Simulation summary

BeCr2PaO6 (P1); r2SCAN+U; hole effective mass at 18° from the normal to the bc plane 2.8 m_0; hole effective mass at 17° from [011] 20 m_0
BaAg3Au2 (P6/mmm); r2SCAN meta-GGA; average Bader charge of Ba 1.34 e; average Bader charge of Ag -0.07 e; average Bader charge of Au -0.57 e